First-principles data

Ca3PI3 (Pmm2) by WC → conventional cell volume 271.9 Å³, number of atoms in the cell 7